Compound & Symmetry & Case & Functional & Remark & Surface energy γ [J/m2] \\
\hline
(213) CdAg$_2$GeTe$_4$ surface & I$\bar{4}$ & - & r²SCAN & may be polar & 0.3 \\
SrAg4Ge2 & Cmmm & (100) surface, 4.4 Å film & HISS & doubtful: it includes the strain energy of another functional's geometry & 0.9 \\
(113) Ga$_2$SiTe surface & P$\bar{4}$m2 & - & r²SCAN & - & 0.7 \\
(211) NiK$_2$O$_2$ surface & I4/mmm & - & r²SCAN+U & - & 0.3 \\